{"formula": "PdCo₆Y₁₂", "sg": "Im-3, no. 204", "xc": "r2SCAN", "volume dependence of the magnetic moment, ∂ln m/∂ln V": 4.44, "bulk modulus [GPa]": 52.2}
{"formula": "ZrZnAl2", "sg": "P4/mmm", "xc": "RPA on RPBE's orbitals, for r²SCAN's lowest face", "surface energy in the random phase approximation [J m⁻²]": 1.79}